First-principles data

Q: What does PBEsol give for a neutral lanthanum interstitial (La_i) in La2YNi (Pnma, No. 62) (32-atom cell, μi = μi(pure element))?
A: The energy of formation is 1.93 eV.